When MgBa₂S₂Cl₂ (I4/mmm) is calculated with r2SCAN+rVV10 shifted to the HSE06 gap, the optical absorption edge at 1 μm⁻¹ (direct transitions only) is 4.49 eV, the calculated energy difference ΔE (absorption onset minus band gap) is 0.97 eV, the optical absorption edge at 10 μm⁻¹ (direct transitions only) is 4.93 eV, the direct-transition absorption coefficient α(589 nm) is 0.00 per μm and the ideal solar cell efficiency for a 0.5 μm thick absorber with direct absorption only is 0.0 %.
We ran r2SCAN shifted to the HSE06 gap on Ba₃Lu₂UO₉ (barium lutetium uranium oxide) (P-3m1) and found that its optical absorption edge at 1 μm⁻¹ (direct transitions only) is 4.43 eV, its calculated energy difference ΔE (absorption onset minus band gap) is 0.94 eV, its optical absorption edge at 10 μm⁻¹ (direct transitions only) is 4.82 eV, its direct-transition absorption coefficient α(589 nm) is 0.00 per μm and its ideal solar cell efficiency for a 0.5 μm thick absorber with direct absorption only is 0.2 %.
When AlLiP₄O₁₂ (Pbcn) is calculated with r2SCAN shifted to the HSE06 gap, the optical absorption edge at 1 μm⁻¹ (direct transitions only) is 8.56 eV, the calculated energy difference ΔE (absorption onset minus band gap) is 0.65 eV, the optical absorption edge at 10 μm⁻¹ (direct transitions only) is 9.70 eV, the direct-transition absorption coefficient α(589 nm) is 0.00 per μm and the ideal solar cell efficiency for a 0.5 μm thick absorber with direct absorption only is 0.0 %.
When AgGeCl₃ (R3c) is calculated with r2SCAN+rVV10 shifted to the HSE06 gap, the optical absorption edge at 1 μm⁻¹ (direct transitions only) is 4.11 eV, the calculated energy difference ΔE (absorption onset minus band gap) is 0.12 eV, the optical absorption edge at 10 μm⁻¹ (direct transitions only) is 4.34 eV, the direct-transition absorption coefficient α(589 nm) is 0.00 per μm and the ideal solar cell efficiency for a 0.5 μm thick absorber with direct absorption only is 0.0 %.
When C₁₅H₁₁ClO₄ (P2₁) is calculated with r2SCAN+rVV10 shifted to the HSE06 gap, the optical absorption edge at 1 μm⁻¹ (direct transitions only) is 4.27 eV, the calculated energy difference ΔE (absorption onset minus band gap) is 0.54 eV, the optical absorption edge at 10 μm⁻¹ (direct transitions only) is 4.38 eV, the direct-transition absorption coefficient α(589 nm) is 0.00 per μm and the ideal solar cell efficiency for a 0.5 μm thick absorber with direct absorption only is 0.0 %.
When K2B4O5(OH)4·H2O (P-1) is calculated with r2SCAN shifted to the HSE06 gap, the optical absorption edge at 1 μm⁻¹ (direct transitions only) is 7.53 eV, the calculated energy difference ΔE (absorption onset minus band gap) is 0.43 eV, the optical absorption edge at 10 μm⁻¹ (direct transitions only) is 9.09 eV, the direct-transition absorption coefficient α(589 nm) is 0.00 per μm and the ideal solar cell efficiency for a 0.5 μm thick absorber with direct absorption only is 0.0 %.
We ran r2SCAN shifted to the HSE06 gap on CaGaNbO₅ (calcium gallium niobium oxide) (C2/c) and found that its optical absorption edge at 1 μm⁻¹ (direct transitions only) is 4.89 eV, its calculated energy difference ΔE (absorption onset minus band gap) is 0.34 eV, its optical absorption edge at 10 μm⁻¹ (direct transitions only) is 5.31 eV, its direct-transition absorption coefficient α(589 nm) is 0.00 per μm and its ideal solar cell efficiency for a 0.5 μm thick absorber with direct absorption only is 0.0 %.
We ran r2SCAN+rVV10 shifted to the HSE06 gap on KTlBeCl₄ (potassium thallium beryllium chloride) (P2₁/m) and found that its optical absorption edge at 1 μm⁻¹ (direct transitions only) is 5.83 eV, its calculated energy difference ΔE (absorption onset minus band gap) is 0.03 eV, its optical absorption edge at 10 μm⁻¹ (direct transitions only) is 5.94 eV, its direct-transition absorption coefficient α(589 nm) is 0.00 per μm and its ideal solar cell efficiency for a 0.5 μm thick absorber with direct absorption only is 0.0 %.
We ran r2SCAN shifted to the HSE06 gap on β-zinc pyrovanadate (C2/m) and found that its optical absorption edge at 1 μm⁻¹ (direct transitions only) is 3.81 eV, its calculated energy difference ΔE (absorption onset minus band gap) is 0.23 eV, its optical absorption edge at 10 μm⁻¹ (direct transitions only) is 3.87 eV, its direct-transition absorption coefficient α(589 nm) is 0.00 per μm and its ideal solar cell efficiency for a 0.5 μm thick absorber with direct absorption only is 0.2 %.
When TiSn₄O₁₀ (titanium tin oxide) (P-1) is calculated with r2SCAN shifted to the HSE06 gap, the optical absorption edge at 1 μm⁻¹ (direct transitions only) is 4.41 eV, the calculated energy difference ΔE (absorption onset minus band gap) is 0.70 eV, the optical absorption edge at 10 μm⁻¹ (direct transitions only) is 4.79 eV, the direct-transition absorption coefficient α(589 nm) is 0.00 per μm and the ideal solar cell efficiency for a 0.5 μm thick absorber with direct absorption only is 0.0 %.
When RbAgHCl3 (C2/m) is calculated with r2SCAN+rVV10 shifted to the HSE06 gap, the optical absorption edge at 1 μm⁻¹ (direct transitions only) is 4.58 eV, the calculated energy difference ΔE (absorption onset minus band gap) is 0.27 eV, the optical absorption edge at 10 μm⁻¹ (direct transitions only) is 4.87 eV, the direct-transition absorption coefficient α(589 nm) is 0.00 per μm and the ideal solar cell efficiency for a 0.5 μm thick absorber with direct absorption only is 0.0 %.
We ran r2SCAN+U+rVV10 shifted to the HSE06 gap on TlCoAsCl6 (P312) and found that its optical absorption edge at 1 μm⁻¹ (direct transitions only) is 3.62 eV, its calculated energy difference ΔE (absorption onset minus band gap) is 0.29 eV, its optical absorption edge at 10 μm⁻¹ (direct transitions only) is 4.29 eV, its direct-transition absorption coefficient α(589 nm) is 0.00 per μm and its ideal solar cell efficiency for a 0.5 μm thick absorber with direct absorption only is 0.7 %.
When LiYbC₂N₄ (Pbcn) is calculated with r2SCAN shifted to the HSE06 gap, the optical absorption edge at 1 μm⁻¹ (direct transitions only) is 3.23 eV, the calculated energy difference ΔE (absorption onset minus band gap) is 0.26 eV, the optical absorption edge at 10 μm⁻¹ (direct transitions only) is 3.32 eV, the direct-transition absorption coefficient α(589 nm) is 0.00 per μm and the ideal solar cell efficiency for a 0.5 μm thick absorber with direct absorption only is 3.3 %.
When S5I2O18 (C2/c) is calculated with r2SCAN+rVV10 shifted to the HSE06 gap, the optical absorption edge at 1 μm⁻¹ (direct transitions only) is 4.58 eV, the calculated energy difference ΔE (absorption onset minus band gap) is 0.23 eV, the optical absorption edge at 10 μm⁻¹ (direct transitions only) is 4.97 eV, the direct-transition absorption coefficient α(589 nm) is 0.00 per μm and the ideal solar cell efficiency for a 0.5 μm thick absorber with direct absorption only is 0.0 %.
We ran r2SCAN+rVV10 shifted to the HSE06 gap on NdKSiSe₄ (P2₁) (remark: 4f levels left out) and found that its optical absorption edge at 1 μm⁻¹ (direct transitions only) is 3.22 eV, its calculated energy difference ΔE (absorption onset minus band gap) is 0.27 eV, its optical absorption edge at 10 μm⁻¹ (direct transitions only) is 3.69 eV, its direct-transition absorption coefficient α(589 nm) is 0.00 per μm and its ideal solar cell efficiency for a 0.5 μm thick absorber with direct absorption only is 2.6 %.
When BaSbO(BO3) (Pnma) is calculated with r2SCAN shifted to the HSE06 gap, the optical absorption edge at 1 μm⁻¹ (direct transitions only) is 5.00 eV, the calculated energy difference ΔE (absorption onset minus band gap) is 0.17 eV, the optical absorption edge at 10 μm⁻¹ (direct transitions only) is 5.07 eV, the direct-transition absorption coefficient α(589 nm) is 0.00 per μm and the ideal solar cell efficiency for a 0.5 μm thick absorber with direct absorption only is 0.0 %.
When C₇H₁₅NO₁₀Zn (P-1) is calculated with r2SCAN+rVV10 shifted to the HSE06 gap, the optical absorption edge at 1 μm⁻¹ (direct transitions only) is 4.93 eV, the calculated energy difference ΔE (absorption onset minus band gap) is 0.33 eV, the optical absorption edge at 10 μm⁻¹ (direct transitions only) is 5.02 eV, the direct-transition absorption coefficient α(589 nm) is 0.00 per μm and the ideal solar cell efficiency for a 0.5 μm thick absorber with direct absorption only is 0.0 %.
When CdSiTeO₆ (P-31c) is calculated with r2SCAN shifted to the HSE06 gap, the optical absorption edge at 1 μm⁻¹ (direct transitions only) is 4.79 eV, the calculated energy difference ΔE (absorption onset minus band gap) is 0.41 eV, the optical absorption edge at 10 μm⁻¹ (direct transitions only) is 5.69 eV, the direct-transition absorption coefficient α(589 nm) is 0.00 per μm and the ideal solar cell efficiency for a 0.5 μm thick absorber with direct absorption only is 0.0 %.
When C15H11FO (Cc) is calculated with r2SCAN+rVV10 shifted to the HSE06 gap, the optical absorption edge at 1 μm⁻¹ (direct transitions only) is 3.28 eV, the calculated energy difference ΔE (absorption onset minus band gap) is 0.00 eV, the optical absorption edge at 10 μm⁻¹ (direct transitions only) is 3.41 eV, the direct-transition absorption coefficient α(589 nm) is 0.00 per μm and the ideal solar cell efficiency for a 0.5 μm thick absorber with direct absorption only is 2.3 %.
We ran r2SCAN shifted to the HSE06 gap on ZnTaNbO₆ (zinc tantalum niobium oxide) (P-31c) and found that its optical absorption edge at 1 μm⁻¹ (direct transitions only) is 4.85 eV, its calculated energy difference ΔE (absorption onset minus band gap) is 0.37 eV, its optical absorption edge at 10 μm⁻¹ (direct transitions only) is 5.08 eV, its direct-transition absorption coefficient α(589 nm) is 0.00 per μm and its ideal solar cell efficiency for a 0.5 μm thick absorber with direct absorption only is 0.0 %.
When ZnFeF₅ (zinc iron fluoride) (P2₁/c) is calculated with r2SCAN+U shifted to the HSE06 gap, the optical absorption edge at 1 μm⁻¹ (direct transitions only) is 4.90 eV, the calculated energy difference ΔE (absorption onset minus band gap) is 0.05 eV, the optical absorption edge at 10 μm⁻¹ (direct transitions only) is 5.94 eV, the direct-transition absorption coefficient α(589 nm) is 0.00 per μm and the ideal solar cell efficiency for a 0.5 μm thick absorber with direct absorption only is 0.0 %.
When CsLiMnSe₂ (cesium lithium manganese selenide) (I-4m2) is calculated with r2SCAN+rVV10 shifted to the HSE06 gap, the optical absorption edge at 1 μm⁻¹ (direct transitions only) is 3.63 eV, the calculated energy difference ΔE (absorption onset minus band gap) is 0.41 eV, the optical absorption edge at 10 μm⁻¹ (direct transitions only) is 3.87 eV, the direct-transition absorption coefficient α(589 nm) is 0.00 per μm and the ideal solar cell efficiency for a 0.5 μm thick absorber with direct absorption only is 0.7 %.
We ran r2SCAN shifted to the HSE06 gap on CaMgBe2H8 (P-3) and found that its optical absorption edge at 1 μm⁻¹ (direct transitions only) is 5.52 eV, its calculated energy difference ΔE (absorption onset minus band gap) is 0.33 eV, its optical absorption edge at 10 μm⁻¹ (direct transitions only) is 5.58 eV, its direct-transition absorption coefficient α(589 nm) is 0.00 per μm and its ideal solar cell efficiency for a 0.5 μm thick absorber with direct absorption only is 0.0 %.
We ran r2SCAN+rVV10 shifted to the HSE06 gap on K₃H₂At₃ (P-1) and found that its optical absorption edge at 1 μm⁻¹ (direct transitions only) is 4.32 eV, its calculated energy difference ΔE (absorption onset minus band gap) is 0.04 eV, its optical absorption edge at 10 μm⁻¹ (direct transitions only) is 4.69 eV, its direct-transition absorption coefficient α(589 nm) is 0.00 per μm and its ideal solar cell efficiency for a 0.5 μm thick absorber with direct absorption only is 0.0 %.
We ran r2SCAN shifted to the HSE06 gap with spin–orbit coupling on Rb2AgBiCl6 (I4/m) and found that its optical absorption edge at 1 μm⁻¹ (direct transitions only) is 2.93 eV, its calculated energy difference ΔE (absorption onset minus band gap) is 0.37 eV, its optical absorption edge at 10 μm⁻¹ (direct transitions only) is 3.06 eV, its direct-transition absorption coefficient α(589 nm) is 0.00 per μm and its ideal solar cell efficiency for a 0.5 μm thick absorber with direct absorption only is 4.6 %.
When C₁₇H₁₅N₂O₃P (P-1) is calculated with r2SCAN+rVV10 shifted to the HSE06 gap, the optical absorption edge at 1 μm⁻¹ (direct transitions only) is 4.37 eV, the calculated energy difference ΔE (absorption onset minus band gap) is 0.03 eV, the optical absorption edge at 10 μm⁻¹ (direct transitions only) is 4.59 eV, the direct-transition absorption coefficient α(589 nm) is 0.00 per μm and the ideal solar cell efficiency for a 0.5 μm thick absorber with direct absorption only is 0.0 %.
We ran r2SCAN+rVV10 shifted to the HSE06 gap on ordered Cs₀.₄Rb₀.₆Cl (C2/m) and found that its optical absorption edge at 1 μm⁻¹ (direct transitions only) is 6.05 eV, its calculated energy difference ΔE (absorption onset minus band gap) is 0.11 eV, its optical absorption edge at 10 μm⁻¹ (direct transitions only) is 6.95 eV, its direct-transition absorption coefficient α(589 nm) is 0.00 per μm and its ideal solar cell efficiency for a 0.5 μm thick absorber with direct absorption only is 0.0 %.
We ran r2SCAN shifted to the HSE06 gap on AgCdRhF₆ (silver cadmium rhodium fluoride) (P4₂nm) and found that its optical absorption edge at 1 μm⁻¹ (direct transitions only) is 3.44 eV, its calculated energy difference ΔE (absorption onset minus band gap) is 0.14 eV, its optical absorption edge at 10 μm⁻¹ (direct transitions only) is 3.78 eV, its direct-transition absorption coefficient α(589 nm) is 0.00 per μm and its ideal solar cell efficiency for a 0.5 μm thick absorber with direct absorption only is 1.5 %.
When FrPb₂F₅ (francium lead fluoride) (I4/mmm) is calculated with r2SCAN+rVV10 shifted to the HSE06 gap, the optical absorption edge at 1 μm⁻¹ (direct transitions only) is 4.73 eV, the calculated energy difference ΔE (absorption onset minus band gap) is 0.00 eV, the optical absorption edge at 10 μm⁻¹ (direct transitions only) is 5.13 eV, the direct-transition absorption coefficient α(589 nm) is 0.00 per μm and the ideal solar cell efficiency for a 0.5 μm thick absorber with direct absorption only is 0.0 %.
When C₁₅H₁₃ClNO₂PSe (P-1) is calculated with r2SCAN+rVV10 shifted to the HSE06 gap, the optical absorption edge at 1 μm⁻¹ (direct transitions only) is 3.83 eV, the calculated energy difference ΔE (absorption onset minus band gap) is 0.00 eV, the optical absorption edge at 10 μm⁻¹ (direct transitions only) is 4.16 eV, the direct-transition absorption coefficient α(589 nm) is 0.00 per μm and the ideal solar cell efficiency for a 0.5 μm thick absorber with direct absorption only is 0.2 %.
When TlCaF₅ (thallium calcium fluoride) (C2/c) is calculated with r2SCAN shifted to the HSE06 gap, the optical absorption edge at 1 μm⁻¹ (direct transitions only) is 5.72 eV, the calculated energy difference ΔE (absorption onset minus band gap) is 0.40 eV, the optical absorption edge at 10 μm⁻¹ (direct transitions only) is 6.07 eV, the direct-transition absorption coefficient α(589 nm) is 0.00 per μm and the ideal solar cell efficiency for a 0.5 μm thick absorber with direct absorption only is 0.0 %.
We ran r2SCAN+rVV10 shifted to the HSE06 gap on C₁₄H₁₂MnN₂O₄S (P-1) and found that its optical absorption edge at 1 μm⁻¹ (direct transitions only) is 3.10 eV, its calculated energy difference ΔE (absorption onset minus band gap) is 0.07 eV, its optical absorption edge at 10 μm⁻¹ (direct transitions only) is 4.78 eV, its direct-transition absorption coefficient α(589 nm) is 0.00 per μm and its ideal solar cell efficiency for a 0.5 μm thick absorber with direct absorption only is 1.6 %.